First-principles data

| compound | symmetry | method | remark | result |
|---|---|---|---|---|
| MgCd2Te3 | Cc | r²SCAN+rVV10 | - | unit cell volume (24 atoms) 820.1 Å³ |
| Ge2Se5 | C2/m | SCAN | - | cell volume (14 atoms) 361.7 Å³ |
| Mn2Fe4Co | R3m | DFT (PBEsol) | doubtful | volume of the unit cell (hexagonal axes, 21 atoms) 213.6 Å³ |
| CaB2H6 | R-3 | r2SCAN meta-GGA | - | volume of the conventional unit cell (hexagonal axes, Z = 3) 221.7 Å³ |